DFT results

Mo₃PtB₄ [Pmmm, orthorhombic], uniaxially strained by +1% along [100] by r²SCAN => reflectance at 589 nm 60.08 %, refractive index at 589 nm 3.169, extinction coefficient at 589 nm 3.791, refractive index at 193 nm 2.120, extinction coefficient at 193 nm 2.307
beta-HgS [F-43m], +3.6% uniaxial strain along [110] by AM05 => reflectance at 589 nm 30.80 %, refractive index at 589 nm 3.164, extinction coefficient at 589 nm 0.975, refractive index at 193 nm 2.113, extinction coefficient at 193 nm 1.171; vs observed: unstrained HgS (F-43m): refractive index = 3.37 (at 589 nm, cation coordination 4, mean if anisotropic)